Simulation summary

Crystal, Space group, Functional, Remark, Magnetic moment per formula unit [μB]
Zr6Os4Hg3, I4/mmm, DFT (r2SCAN), -, 0.00
Ni2Sb3O7, Cmc21, DFT (r2SCAN), -, 0.00
Rb₂KMn₃F₉, "P6₃/mmc, hexagonal", PBE+U, -, 0.00
LaNiSb, "P6₃/mmc, hexagonal", DFT (r2SCAN), -, 0.00
PuGa3, Pm-3m, PBEsol+SOC, -, 0.00
TiWN₂, "Pc, monoclinic", DFT (r2SCAN), -, 0.00
Ta₄VSb₄, "I4/m, tetragonal", DFT (r2SCAN), -, 0.00
CrSiTe₃ (chromium silicon telluride), "R-3, rhombohedral", DFT (LDA), -, 3.00
1T-chromium ditelluride, -, r2SCAN+rVV10, -, 2.57
AlSbO₃, "R-3, rhombohedral", DFT (r2SCAN), -, 0.00
SbSF, "Pna2₁, orthorhombic", r2SCAN+rVV10, -, 0.00
SmRu2, P63/mmc, DFT-PBE, 4f moments left out, 0.00
Cr₂RhPuO₈, "Cmmm, orthorhombic", r2SCAN+U, -, 7.00
C₃NBr, "P2₁/m, monoclinic", r2SCAN+D4, -, 0.00
HfTe₂ (hafnium ditelluride), "P6₃mc, hexagonal", r2SCAN+rVV10, -, 0.00
Nb₂CN, "P-6m2, hexagonal", DFT-PBEsol, -, 0.00